Computed values

r2SCAN meta-GGA gives BaHf(PO4)2 (P-3) a heat capacity at 50 K and constant volume of 49 J/(mol K), a heat capacity at 100 K and constant volume of 101 J/(mol K), a heat capacity at 200 K and constant volume of 163 J/(mol K), a heat capacity at 298 K and constant volume of 203 J/(mol K), a heat capacity at 600 K and constant volume of 260 J/(mol K) and a heat capacity at 1000 K and constant volume of 283 J/(mol K).

r2SCAN meta-GGA predicts that HfZnN2 (P3m1) has a heat capacity at 50 K and constant volume of 16.8 J/(mol K), a heat capacity at 100 K and constant volume of 36.8 J/(mol K), a heat capacity at 200 K and constant volume of 62.8 J/(mol K), a heat capacity at 298 K and constant volume of 77.6 J/(mol K), a heat capacity at 600 K and constant volume of 92.8 J/(mol K) and a heat capacity at 1000 K and constant volume of 97.2 J/(mol K).